Calculated properties

Sc<sub>3</sub>SeS<sub>2</sub> (Immm, #71); GGA-PBEsol; volume of the conventional unit cell: 214.9 Å³; number of atoms in the cell: 12
CdTe (P6<sub>3</sub>/mmc, #194); GGA-PBEsol; volume of the conventional unit cell: 109.7 Å³; number of formula units Z: 2